{"compound": "monoclinic Ba2Ti6O13", "space_group": "C2/m, monoclinic", "system": "neutral vacancy on the oxygen sublattice, 4i site at (0.13, 0, 0.62), O-rich conditions", "method": "r2SCAN+U", "formation enthalpy [eV]": 6.0}
{"compound": "tetragonal LaMgSn", "space_group": "P4/nmm, tetragonal", "method": "r2SCAN", "occupation n_5p per Sn atom": 3.6, "band center ε_5p − EF of occupied Sn states [eV]": -2.47}